DFT results

formula  symmetry  theory  remark  result
GaCoSc2  P4/mmm, #123  r2SCAN  -  cell volume (4 atoms) 69.05 Å³
HgAsAlSeTe3  P1, #1  rev-vdW-DF2  -  cell volume V (Z = 1) 223.3 Å³; volume per atom 31.90 Å³
Au2TaF3  P1  r2SCAN  -  cell volume V 1238 Å³; number of atoms in the cell 78
HgCdCs4Br2  Amm2, #38  optB88-vdW  -  volume of the conventional unit cell (16 atoms) 823.5 Å³
TlTi6Sb  Pm-3, #200  r2SCAN  -  cell volume 143.7 Å³; number of atoms in the cell 8
SbAs  R3m, #160  r2SCAN+rVV10  -  unit cell volume (hexagonal axes, Z = 3) 155.2 Å³
TaCoGe2  P4/nmm  HSEsol  -  volume of the conventional unit cell 112.8 Å³; number of atoms in the cell 8
KNaO  Fddd  r2SCANh  -  unit-cell volume 847.2 Å³; number of formula units Z 16; volume per atom 17.65 Å³
T′-PdLa2O4  -  PBEsol  -  volume of the unit cell 202.5 Å³; number of formula units Z 2
XeBr2  I4/mmm, #139  SevenNet-0+D3(BJ) (machine-learned potential)  doubtful: it relaxed to a cell whose proportions differ from the given one's by over 8%  volume of the conventional unit cell (6 atoms) 241.4 Å³
Zr4H  Pm-3m, #221  r2SCAN  -  volume of the conventional unit cell (Z = 1) 94.50 Å³
Er3PbB  Pm-3m  r2SCAN  -  volume of the conventional unit cell 123.1 Å³; number of formula units Z 1
SnZnZrMg  Pmmm, #47  SOGGA  -  conventional cell volume 75.91 Å³; number of atoms in the cell 4
Ir2HfSc  I4/mmm, #139  PBEsol  -  unit cell volume (Z = 2) 133.1 Å³
Au2Ca2Ba3  C2/m, #12  r2SCAN  -  unit cell volume (Z = 2) 563.2 Å³
CdMgLi2As2  P-4m2, #115  MACE-MPA-0 (machine-learned potential)  -  volume of the conventional unit cell 123.7 Å³; number of formula units Z 1
BaRa5  Cmmm, #65  r2SCAN  -  conventional cell volume (12 atoms) 854.5 Å³
GaAlZn4Sr2Ge2  Amm2, #38  r2SCAN  -  conventional cell volume 403.8 Å³; number of formula units Z 2
MoK3O3F3  R3, #146  r2SCAN  -  unit cell volume (hexagonal axes) 510.8 Å³; number of atoms in the cell 30; volume per atom 17.03 Å³
Sn7S6Se  R-3, #148  PET-MAD-S 1.6 (machine-learned potential)  -  cell volume (hexagonal axes, Z = 3) 1060 Å³; volume per atom 25.25 Å³
Ag4LiF5  I4/m, #87  PBEsol  -  unit cell volume 247.8 Å³; number of atoms in the cell 20
CdGeN2  I-42d  PBEsol  -  volume of the unit cell 207.7 Å³; number of formula units Z 4
ZnCd2S2Se  P3m1, #156  LDA  -  unit cell volume (Z = 1) 140.2 Å³
CuPt-ordered GaInSb2  R3m, #160  r2SCAN  -  volume of the conventional unit cell (hexagonal axes) 384.7 Å³; number of formula units Z 3
Hg2GeSiAs4  I-4  r2SCAN+rVV10  -  unit cell volume (16 atoms) 391.2 Å³
NbTiSb  Pnma, #62  PBEsol  -  volume of the conventional unit cell (Z = 4) 224.4 Å³
Mo3WO8  Pmm2, #25  rev-vdW-DF2  -  unit-cell volume 137.8 Å³; number of formula units Z 1
VBO4  I-4  r2SCAN  -  conventional cell volume 168.0 Å³; number of atoms in the cell 12
TlLi2AsSe2S2  Fmm2, #42  PBEsol  -  cell volume 729.0 Å³; number of atoms in the cell 32
SnAu3Cu2  Cmmm, #65  PET-MAD-S 1.6 (machine-learned potential)  -  cell volume V 198.2 Å³; number of formula units Z 2
CaY2CuAu2In3  Amm2  r2SCAN  -  conventional cell volume 400.7 Å³; number of formula units Z 2
In2B2PAs3  Cm, #8  PBEsol  -  volume of the unit cell 308.9 Å³; number of atoms in the cell 16